Calculated properties

Within r2SCAN, Hf3Pd2Al7 (R-3m) is found to have an electronic density of states N(E$_F$) with SO coupling of 0.26 per eV per atom.
Within r2SCAN, CaIr$_2$GaSi (P4/nmm) is found to have a zz component of the Ca electric-field-gradient tensor in its principal axis system of 1.56 ×10²¹ V/m², a η of the EFG at Ca of 0.00, an absolute value of eQV_zz/h at the calcium nucleus of 1.54 MHz, a max. NQR freq. (Ca) of 0.330 MHz, a zz component of the Ga electric-field-gradient tensor in its principal axis system of -2.04 ×10²¹ V/m² and a η of the EFG at Ga of 0.00.
A Bi interstitial in Bi$_4$Ti$_3$O$_{12}$ (Pc) (defect formation energy minimized over growth conditions) was studied in r2SCAN with HSE06 band edges (remark: From another starting structure this defect rearranged the whole cell, so a lower form exists, its energies are upper limits, and its levels may be wrong), where its defect formation energy at the valence band maximum (q = +4) equals -3.79 eV, its defect formation energy at the valence band maximum (q = +3) equals -2.63 eV, its defect formation energy at the valence band maximum (q = +1) equals 3.06 eV and its defect formation energy at the valence band maximum (q = 0) equals 6.81 eV.
Within r2SCAN, BeSiS3 (C2221) (temperature: 300) is found to have a LTC in the direction of easiest heat flow at 300 K from the phonon Boltzmann equation at the r2SCAN level of 27.30 W/m·K, a lattice contribution to the thermal conductivity at 300 K (directional average, single isotope per element, r2SCAN + BTE) of 24.00 W/m·K, a four-phonon contribution to the total scattering rate of heat-carrying phonons at 300 K (BTE, r2SCAN) of 4.7 %, a thermal-conductivity-weighted median phonon mean free path at 300 K from r2SCAN BTE calculations of 99.8 nm, a κ$_{lat}$ along the a axis at 300 K from the phonon Boltzmann equation in r2SCAN of 16.39 W/m·K and a b-axis lattice thermal conductivity at 300 K from the Boltzmann transport equation with r2SCAN of 26.58 W/m·K.
Within r2SCAN, TaNbCr4 (F-43m) is found to have a shear modulus of 74.2 GPa, an E-modulus of 203 GPa, a Poisson's ratio σ of 0.37, a theoretical density of 9.73 g cm⁻³, a bulk modulus of elasticity of 252 GPa and an A$_U$ of 0.18.
Within r2SCAN with HSE06 band edges, the Pd$_2$Si/BAs (001) interface (remark: this method failed a lab check: a barrier's change between two contacts on one III–V crystal; this method failed a lab check: a barrier's change between two nitrides or other such compounds on Si or Ge) is found to have an electron injection barrier of 1.54 eV and a hole injection barrier of 0.22 eV.
Pd8Te2Se (C2/m) was studied in r2SCAN, where its electronic density of states N(E$_F$) with SO coupling equals 0.44 per eV per atom.
CoSn$_6$Sb (C2/m) was studied in r2SCAN, where its zz component of the Co electric-field-gradient tensor in its principal axis system equals -1.88 ×10²¹ V/m², its η of the EFG at Co equals 0.98, its absolute value of eQV_zz/h at the cobalt nucleus equals 19.1 MHz, its max. NQR freq. (Co) equals 3.67 MHz, its zz component of the Sb electric-field-gradient tensor in its principal axis system equals 9.36 ×10²¹ V/m² and its η of the EFG at Sb equals 0.70.
Within r2SCAN, ordered Hf$_{0.5}$Ti$_{1.5}$Pd (P4mm) is found to have a spectral width of the indefinite-permittivity range of 0.00 eV and an average interband ε₂ between 800 and 2500 nm of 37.
Ti$_2$NbP (Cmcm) was studied in r2SCAN, where its titanium 3d density of states at the Fermi energy per eV per titanium atom equals 0.85, its niobium 4d density of states at the Fermi energy per eV per niobium atom equals 0.53 and its phosphorus 3p density of states at the Fermi energy per eV per phosphorus atom equals 0.039.
Within r2SCAN, Sr$_2$CuGe$_3$ (Fmmm) is found to have a mean Bader atomic volume of strontium of 19.9 Å^3, a mean Bader atomic volume of copper of 20.4 Å^3 and a mean Bader atomic volume of germanium of 27.7 Å^3.
K$_2$Pb$_2$Te$_2$S (C2/m) was studied in r2SCAN shifted to the HSE06 gap + spin-orbit coupling, where its long-wavelength refractive index equals 2.98, its optical permittivity ε$_{opt}$ equals 8.89, its n(589 nm) equals 2.89, its Δn (long-wavelength limit) equals 0.617, its birefringence at 589 nm equals 0.412 and its threshold energy for direct absorption of 1 per micrometer equals 1.11 eV.
Within r2SCAN, Ba$_2$Bi$_2$O$_5$ (P2$_1$/c) is found to have a density of states effective mass for electrons of 0.62 m0, a conduction-band effective DOS at 300 K of 1.2e+19 cm⁻³, an energy of the next conduction band above the lowest one of 0.94 eV, an effective mass of holes of 1.7 m0, a hole DOS mass m$_{dh}$ of 1.7 m0 and a valence-band effective DOS at 300 K of 5.8e+19 cm⁻³.
Within r2SCAN + spin-orbit coupling, p-type conduction in CaAu$_2$SnSe$_4$ (I222) is found to have a largest ratio of power factor to scattering time at 300 K of 4.7 ×10¹⁰ W/(m K² s), a largest ratio of power factor to scattering time at 600 K of 11 ×10¹⁰ W/(m K² s) and a largest ratio of power factor to scattering time at 900 K of 18 ×10¹⁰ W/(m K² s).
PtSnS$_4$ (P2/m) (at T = 600 K) was studied in r2SCAN+rVV10, where its 50% thermal conductivity accumulation frequency at 100 nm grain size equals 84 1/cm and its 90% thermal conductivity accumulation frequency at 100 nm grain size equals 137 1/cm.
Within r2SCAN+rVV10, a tetragonal Ga$_2$AsP (112) [zincblende (110)]/cubic Ge (110) junction, lattice match 2 is found to have a work of interfacial separation of 2.17 J/m², a minimum atom–atom distance between film and substrate of 2.38 Å and an interface dipole potential step ΔV of -0.112 eV.
Within PET-OMat-S (machine-learned potential), SnGe$_6$Se$_3$S$_2$Te$_2$ (Imm2) is found to have a Γ-point frequency of the computational cell's topmost phonon branch of 246.3 1/cm.
Holes in Sc2HfS5 (Cmcm) was studied in r2SCAN + spin-orbit coupling, where its largest ratio of power factor to scattering time at 300 K equals 6.0 ×10¹⁰ W/(m K² s), its largest ratio of power factor to scattering time at 600 K equals 16 ×10¹⁰ W/(m K² s) and its largest ratio of power factor to scattering time at 900 K equals 27 ×10¹⁰ W/(m K² s).
Within PET-OMAD-S (machine-learned potential), MgSn$_2$Se$_2$Te (P3m1) is found to have a shear modulus (VRH average) of 24.90 GPa, a polycrystalline Young's modulus (Hill) of 63.87 GPa, an elastic stiffness coefficient c$_{11}$ of 80.41 GPa, an elastic stiffness coefficient c$_{12}$ of 29.61 GPa, an elastic stiffness coefficient c$_{13}$ of 37.41 GPa and an elastic stiffness coefficient c$_{33}$ of 70.60 GPa.
Within PBEsol, CoCu$_6$Al (P4/mmm) is found to have a formation energy per atom of -0.03 eV per atom.
Within r2SCAN, ordered Zr$_{0.5}$Ti$_{2.5}$N$_2$ (C2/m) is found to have an elastic stiffness constant C$_{46}$ of -14.3 GPa.
Within r2SCAN, NiRh$_4$Pt$_3$ (I4/mmm) is found to have a free-carrier plasma energy without interband screening of 6.55 eV, a minimum unscreened plasma energy over polarizations of 6.25 eV, a negative of the ratio of the real to the imaginary part of the permittivity at 633 nm of 0.95, a solar absorptance α$_s$ (opaque) of 20 %, a fraction of daylight transmitted by a 10-nm-thick film of 13 % and a spectral width of the indefinite-permittivity range of 0.00 eV.
Within DD-RSH-CAM, a Mn substitutional on Sc in 3R-AgScO$_2$ is found to have an ε(+/0) − E$_v$ of 1.05 eV, an E$_c$ − ε(+/0) of 3.20 eV, an ε(0/−) − E$_v$ of 2.26 eV and an E$_c$ − ε(0/−) of 1.98 eV.
Within r2SCAN, ScIr$_4$Al$_3$ (P4/mmm) is found to have an Im ε$_{inter}$ at ħω = 0.5 eV of 43, an Im ε$_{inter}$ at ħω = 0.75 eV of 48, an Im ε$_{inter}$ at ħω = 1 eV of 30, an Im ε$_{inter}$ at ħω = 1.25 eV of 18, an Im ε$_{inter}$ at ħω = 1.5 eV of 15 and an Im ε$_{inter}$ at ħω = 2 eV of 13.
Within HSE06, C$_7$H$_8$Br$_2$Pd (Pnma) is found to have a calculated E$_g$ of 3.11 eV.
Within r2SCAN, SrOsTeO$_6$ (P312) is found to have a m$_e$* in the ab plane of 3.5 m0.
pyroxene SrMnGe$_2$O$_6$ was studied in r2SCAN+U (remark: without LO-TO splitting), where its highest phonon wavenumber at q = 0 (without LO–TO splitting) equals 825 1/cm.
Ca$_2$MgBr$_6$ (C2/m) was studied in r2SCAN + spin-orbit coupling, where its SOC-corrected r2SCAN band gap equals 4.83 eV.
Li2Ni3TeO8 (C2/m) was studied in r2SCAN+U, where its density of states effective mass for electrons equals 5.3 m0, its conduction-band effective DOS at 300 K equals 3.1e+20 cm⁻³, its energy offset of the next same-spin conduction band equals 0.21 eV, its effective mass of holes equals 3.0 m0, its hole DOS mass m$_{dh}$ equals 4.1 m0 and its valence-band effective DOS at 300 K equals 2.1e+20 cm⁻³.
Tl$_2$SiS$_3$ (P$\bar{1}$) was studied in HSE06, where its calculated E$_g$ equals 2.64 eV. As measured, it has a band gap of 2.6 eV.
Within PBEsol, Rb$_2$Li$_2$ZnCdSe$_4$ (C222) (lattice fixed to that of Rb$_2$Li$_2$MgZnSe$_4$) is found to have a lowest zone-center optical phonon frequency (negative if imaginary) of 53.91 1/cm, a relative permittivity ε$_r$ (electronic contribution, averaged over directions) of 5.321 and a static refractive index n(0) averaged over directions of 2.307.
GaGeTe$_3$ (Cmc2$_1$) was studied in r2SCAN+rVV10, where its optical absorption per unit volume of a small spherical particle in water between 400 and 700 nm equals 7.0 μm²/μm³ and its optical absorption per unit volume of a small spherical particle in water between 700 and 1350 nm equals 4.9 μm²/μm³.